Calculated properties

Formula & Space group & Case & Method & Result \\
\hline
Au$_2$V$_3$ & I4/mmm, No. 139 & - & DFT (PBEsol) & lowest optical phonon at the zone centre (negative if imaginary) 78.30 cm⁻¹ \\
CdKSb & P6$_3$/mmc, No. 194 & - & DFT (PBEsol) & lowest optical phonon at the zone centre (negative if imaginary) 27.24 cm⁻¹ \\
PbSnCd$_2$Ge$_2$P$_2$As$_2$ & P1, No. 1 & +1.6% biaxial strain parallel to (100), zero out-of-plane strain & r2SCAN meta-GGA & lowest optical phonon at the zone centre (negative if imaginary) 37.97 cm⁻¹ \\
SnV$_2$ & I4/mmm, No. 139 & +2% biaxial strain parallel to (100), zero out-of-plane strain & GAM & lowest optical phonon at the zone centre (negative if imaginary) 183.9 cm⁻¹ \\
GaNaGeO$_4$ & I$\bar{4}$, No. 82 & - & PET-OMAD-S (machine-learned potential) & lowest optical phonon at the zone centre (negative if imaginary) 117.0 cm⁻¹ \\
VSiC$_2$ & Pmn2$_1$, No. 31 & - & DFT (PBEsol) & lowest optical phonon at the zone centre (negative if imaginary) 166.7 cm⁻¹; electron-phonon coupling constant λ 0.587; electrons' mean free path at 300 K 1.928 nm \\
ZrS & P$\bar{6}$2m, No. 189 & - & r2SCAN meta-GGA & lowest optical phonon at the zone centre (negative if imaginary) 98.28 cm⁻¹ \\
TiCu3 & Pmmn & -1% uniaxial strain along [100] & DFT (PBEsol) & lowest optical phonon at the zone centre (negative if imaginary) 119.5 cm⁻¹ \\
Sn$_2$Si$_2$CGe$_3$ & Amm2, No. 38 & ε = -4.5% along [001], all other strain components zero & r2SCAN meta-GGA & lowest optical phonon at the zone centre (negative if imaginary) 48.01 cm⁻¹ \\
FeCo4Al3 & P4/mmm & - & r2SCAN meta-GGA & lowest optical phonon at the zone centre (negative if imaginary) 127.5 cm⁻¹ \\
BiAsSe$_3$ & R3m, No. 160 & at 3 gigapascals & BLYP+D3(BJ) & lowest optical phonon at the zone centre (negative if imaginary) 64.05 cm⁻¹ \\
hexagonal WC & P-6m2 & +2.4% uniaxial strain along [0001] & r2SCAN meta-GGA & lowest optical phonon at the zone centre (negative if imaginary) 514.9 cm⁻¹ \\